Calculated properties

Compound & Space group & Functional & Result \\
\hline
TiZnN$_{2}$ & No. 122 & PBEsol & unit cell volume (Z = 4) 188.7 Å³ \\
Y$_{4}$CS$_{3}$ & No. 139 & r2SCAN+D3(BJ) & unit cell volume 318.3 Å³; number of formula units Z 2 \\